Calculated properties

r2SCAN+rVV10 shifted to the HSE06 gap predicts that triclinic C$_{13}$H$_{17}$NO$_{3}$ [P$\bar{1}$, triclinic] has a refractive index at long wavelengths of 1.73, an electronic permittivity of 3.01, a refractive index at 589 nm of 1.79, a birefringence at long wavelengths of 0.363, a birefringence at 589 nm of 0.444 and a Abbe number of 18.
HSE06 + spin-orbit coupling gives the aluminum nitride/Ga$_{0.3125}$Al$_{0.6875}$N heterojunction, (10$\bar{1}$0) orientation, at the in-plane lattice constant of AlN an electron barrier from the first layer into the second of -0.486 eV, a calculated first layer's gap of 5.635 eV and a calculated second layer's gap of 4.865 eV.
r2SCAN gives orthorhombic Ti$_{5}$Sn$_{2}$Sb (titanium tin antimonide) [Pbam, orthorhombic] a states at the Fermi level per eV per atom of its element (Ti 3d) of 0.85, a states at the Fermi level per eV per atom of its element (Sn 5s) of 0.010, a states at the Fermi level per eV per atom of its element (Sn 5p) of 0.12, a states at the Fermi level per eV per atom of its element (Sb 5s) of 0.014 and a states at the Fermi level per eV per atom of its element (Sb 5p) of 0.071.
r2SCAN + spin-orbit coupling gives tetragonal Co-Rh-Ir compound CoRh$_{2}$Ir [I$\bar{4}$m2, tetragonal] an orbital moments (spins along c, Co) of 0.083 μB and an orbital moments (spins along [110], Co) of 0.094 μB.
r2SCAN gives hexagonal RbCaP3O9 [P-6c2, hexagonal] a formation energy of -2.63 eV per atom.
r2SCAN gives rhombohedral La-Pd-Ag compound LaPd$_{2}$Ag [R$\bar{3}$m, rhombohedral] an interband ε2 (0.5 eV) of 44, an interband ε2 (0.75 eV) of 32, an interband ε2 (1 eV) of 20, an interband ε2 (1.25 eV) of 11, an interband ε2 (1.5 eV) of 10 and an interband ε2 (2 eV) of 14.
AM05 predicts that tetragonal LaPtPO [P4/nmm, tetragonal] has a formation energy of -1.92 eV per atom.
r2SCAN+rVV10 gives tetragonal La-Ni-Bi compound La$_{2}$NiBi$_{4}$ [P$\bar{4}$m2, tetragonal] a states at Fermi level with spin-orbit coupling of 0.51 per eV per atom.
r2SCAN+rVV10 gives bismuth telluride monolayer in contact with CuZn(110) a unrelaxed work of separation of 0.785 J/m², a spacing of 2.495 Å, a work function of the contact of 4.830 eV and a change of vacuum level on adding the sheet of -0.482 eV.
r2SCAN predicts that YZrC2 [P4/mmm] (remark: doubtful) has a resistivity at 300 K of 20.1 μΩ cm.
PBEsol gives trigonal Mg-Pd-Cd compound Mg$_{3}$Pd$_{4}$Cd$_{2}$ [P$\bar{3}$m1, trigonal] a density of states within about 0.2 eV of the Fermi level of 0.343 states/eV per atom, an elastic constant C11 of 176.2 GPa, an elastic constant C12 of 86.38 GPa, an elastic constant C13 of 62.46 GPa, an elastic constant C33 of 171.2 GPa and an elastic constant C44 of 18.54 GPa.
SCAN+rVV10 predicts that trigonal sulphur [P3$_{2}$21, trigonal] has a calculated band gap of 2.31 eV. Experimentally, S (orthorhombic, Fddd) has a band gap of 2.6 eV.
r2SCAN predicts that Ir3Bi2S2 [C2/m] has an interband ε2 (3 eV) of 16 and an interband ε2 (5 eV) of 8.5.
r2SCAN predicts that rhombohedral Ti$_{7}$C$_{5}$As$_{4}$ [R$\bar{3}$m, rhombohedral] has a shear modulus of 92 GPa and a Young's modulus of 235 GPa.
PBEsol predicts that Rb2SrCdBi2 [P-4m2] has a volume of 39.6 Å³ per atom.
HSE06 predicts that Li4Zn2SnGe [P-4m2] has a calculated band gap with spin-orbit coupling of 0.00 eV.
r2SCAN gives tetragonal Ta-Pd-Al compound TaPd$_{5}$Al [P4/mmm, tetragonal] a unscreened plasma energy of free electrons of 2.92 eV, a least unscreened plasma energy over polarisations of 2.02 eV, a lowest plasmon of 9.87 eV, a sunlight absorbed by an opaque piece of 43 %, a daylight through a 10 nm film of 9 % and a width of hyperbolic range of 0.00 eV.
PET-OMAD-S (machine-learned potential) gives In6NP2As3 [P3m1] (+1% biaxial strain in the (0001) plane) a lowest optical phonon at the zone centre (negative if imaginary) of 27.84 cm⁻¹.
r2SCAN shifted to the HSE06 gap gives cubic In$_{2}$SiF$_{6}$ [Fm$\bar{3}$m, cubic] an onset of direct absorption at 10 per μm of 4.79 eV, a direct absorption at 589 nm of 0.00 per μm and an efficiency of an ideal solar cell 0.5 μm thick by direct absorption of 0.0 %.
r2SCAN gives orthorhombic Y-Cu-Sn compound YCuSn [Pnma, orthorhombic] a permittivity at 633 nm (ε1) of 1.3 and a permittivity at 633 nm (ε2) of 19.
r2SCAN+U+rVV10 predicts that K3VCl6 [P21/c] has a mean Bader basin volume (K) of 21.0 Å³, a mean Bader basin volume (V) of 9.3 Å³ and a mean Bader basin volume (Cl) of 33.4 Å³.
r2SCAN+rVV10 predicts that monoclinic ReH$_{2}$Br$_{6}$ [P2$_{1}$/c, monoclinic] has an energy above hull of 21 meV/atom, a cohesive energy of 2.71 eV/atom, a density of 5.05 g/cm³ and a formation energy with spin-orbit coupling of -0.305 eV/atom.
r2SCAN+U predicts that NaTiO2 [C2/m] has an elastic constant (C44) of 45.0 GPa, an elastic constant (C55) of 53.9 GPa, an elastic constant (C66) of 117 GPa, an elastic constant (C15) of 0.3 GPa, an elastic constant (C25) of -3.3 GPa and an elastic constant (C35) of -3.8 GPa.
r2SCAN gives wurtzite GaAs [P63mc] a field gradient Vzz (Ga) of 0.32 ×10²¹ V/m², a field gradient's asymmetry (Ga) of 0.00, a quadrupole coupling size (Ga) of 1.34 MHz, a highest NQR line (Ga) of 0.672 MHz, a field gradient Vzz (As) of 1.02 ×10²¹ V/m² and a field gradient's asymmetry (As) of 0.00.
r2SCAN with HSE06 band edges predicts that a Mo monovacancy (VMo) in monoclinic double perovskite Sr$_{2}$CaMoO$_{6}$ has a transition level above valence band (-4/-6) of 3.17 eV and a transition level below conduction band (-4/-6) of 0.62 eV.
HSE06 + spin-orbit coupling predicts that monoclinic SnTaO$_{3}$ (tin tantalum oxide) [C2, monoclinic] has a undoped Seebeck coefficient (best conducting, 300 K) of -33 μV/K, a undoped Seebeck coefficient (best conducting, 600 K) of -47 μV/K, a undoped Seebeck coefficient (best conducting, 900 K) of -65 μV/K, a undoped Seebeck coefficient (second, 300 K) of -71 μV/K, a undoped Seebeck coefficient (second, 600 K) of -108 μV/K and a undoped Seebeck coefficient (second, 900 K) of -105 μV/K.
r2SCAN gives SrVO3F [P4/nmm] a volume of 12.9 Å³ per atom.
r2SCAN+rVV10 predicts that orthorhombic Ba$_{4}$BiAsO [Cmcm, orthorhombic] has a shear modulus of 20.9 GPa, a Young's modulus of 53.2 GPa, a Poisson ratio of 0.27, a density of 5.78 g/cm³, a hydrostatic bulk modulus of 38.6 GPa and a universal anisotropy index of 0.40.
PBEsol gives Rh2O3(II)-type indium sesquioxide (+1.5% uniaxial strain along [010]) (remark: doubtful) a static dielectric constant of 14.9.
r2SCAN predicts that cubic Hf-Co-Cu-Sn compound HfCoCuSn [F$\bar{4}$3m, cubic] has an energy above hull of 110 meV/atom, a cohesive energy of 4.77 eV/atom, a density of 11.31 g/cm³ and a formation energy with spin-orbit coupling of -0.213 eV/atom.
r2SCAN gives cubic Sc-Ni-Ga compound ScNi$_{4}$Ga [F$\bar{4}$3m, cubic] a density of states within about 0.2 eV of the Fermi level of 0.705 states/eV per atom, a Drude plasma energy (mean over directions) of 3.653 eV and a resistivity times mean free path, ρλ (mean over directions) of 11.16 10⁻¹⁶ Ω m².
r2SCAN predicts that MnNi4Ga [C2/m] (remark: metallic, and in good metals electrons carry most of the heat) has a bulk over shear modulus of 2.49, a longitudinal sound speed of 5.67 km/s, a transverse sound speed of 2.90 km/s, a mean sound speed of 3.25 km/s, a Debye temperature of 430 K and a minimum lattice thermal conductivity of 1.3 W/(m K).